When the point defect Rh_Au[0] (site 2 of 2) in Au2RhY (I-4m2) (32-atom cell, from the pure elements) is calculated with SevenNet-0 (machine-learned potential), the defect formation energy is 0.29 eV.
We ran DFT-r2SCAN on Ga8CoZr2 (P4/mmm) (remark: metallic, and in good metals electrons carry most of the heat) and found that its B/G ratio is 2.14, its longitudinal speed of sound is 4.96 km s⁻¹, its vt is 2.66 km s⁻¹, its Debye sound velocity vD is 2.97 km s⁻¹, its θD is 349 K and its minimal lattice thermal conductivity (k_min) is 0.89 W m⁻¹ K⁻¹.
We ran r2SCAN+rVV10 on TlGaOSe (Pca21) and found that its zz component of the Tl electric-field-gradient tensor in its principal axis system is 10.4 ×10²¹ V/m², its asymmetry parameter of the electric field gradient at Tl is 0.81, its zz component of the Ga electric-field-gradient tensor in its principal axis system is -5.21 ×10²¹ V/m², its asymmetry parameter of the electric field gradient at Ga is 0.58, its size of the Ga NMR quadrupolar coupling CQ is 21.6 MHz and its highest NQR transition frequency for Ga is 11.4 MHz.
When ZrScY2Sb4 (P2/m) is calculated with r2SCAN+rVV10, the C11 is 132 GPa, the C12 is 38.9 GPa, the C13 is 56.0 GPa, the C22 is 132 GPa, the C23 is 55.6 GPa and the C33 is 116 GPa.